Computed values

* Pb₂NdAl₃O₈ (Pn-3m): DFT (r2SCAN) highest polar longitudinal frequency 936 cm-1
* Ta₂NiRuSn₂ (I-42d): DFT (r2SCAN) highest polar longitudinal frequency 277 cm-1
* cubic perovskite RbVF₃: r2SCAN+U and HSE06 highest polar longitudinal frequency 524 cm-1
* GeTeSe (P1): r2SCAN and r2SCAN+rVV10 highest polar longitudinal frequency 291 cm-1
* Zn2Ti3O8 (C2/m): DFT (r2SCAN) highest polar longitudinal frequency 751 cm-1
* Ba(C2H2O4)(C2O4)·2H2O (C2/c): r2SCAN and r2SCAN+rVV10 highest polar longitudinal frequency 3691 cm-1
* SnP₂Se₆ (R3): r2SCAN and r2SCAN+rVV10 highest polar longitudinal frequency 465 cm-1
* Ba₂Zn₂(PO₄)₂(TeO₃) (P2₁/c): DFT (r2SCAN) highest polar longitudinal frequency 1115 cm-1